Computed values

[SCAN0] Ba2SH2 (I4/mmm), cell parameters taken from Ra2SH2: calculated band gap = 4.17 eV
[r²SCAN] MnPd14Pt (Amm2): states at Fermi level with spin-orbit coupling = 1.22 per eV per atom
[HSE06] Al3As2P (Imm2): calculated smallest direct gap = 2.318 eV
[r²SCAN] calcium thiogallate(001) (Imma): surface energy = 0.06 J/m2
[r2SCAN+U] MnSc2O4(111) (Fd-3m), outermost layer half a plane of Sc, subsurface Mn: moment within spheres of topmost atoms (Mn) = 3.77 μB
[HSE06] LiRhSi2O6 (R3): volume = 8.4 Å³/atom
[r2SCAN with HSE06 band edges] Sr2Zr3O8 (C2/m), nickel dopant on a zirconium site (Ni_{Zr}), 4h position, fractional coordinates 0, 0.26, 0.5 (remark: further charges may be stable): emission width at 300 K (electron capture at charge -1) = 0.75 eV
[r²SCAN] ScRh5Ga4 (P4/mmm): reflectance (450 nm) = 45 %, reflectance (550 nm) = 47 %, reflectance (633 nm) = 48 %, reflectance (650 nm) = 48 %
[r²SCAN] AgBi2RhO6 (R3): shear modulus = 30.5 GPa, Young's modulus = 84.0 GPa, Poisson ratio = 0.38, density = 8.54 g/cm³, hydrostatic bulk modulus = 108 GPa, universal anisotropy index = 0.44
[r2SCAN+rVV10] film of tetragonal TiGa3(001) on antifluorite Ir2P(100): work of separation = 6.19 J/m², shortest distance across = 2.61 Å, contact potential = -0.97 eV
[r2SCAN+rVV10] Ba4As2S (I-42d), at T = 300 K: median free path (heat carriers) = 16 nm, median speed (heat carriers) = 1.7 km/s, median lifetime (heat carriers) = 7.7 ps
[r2SCAN+rVV10] film of orthorhombic FeSe2(001) on rhombohedral RbNdS2(10-14): work of separation = 0.52 J/m², shortest distance across = 2.34 Å, interface dipole = 1.12 eV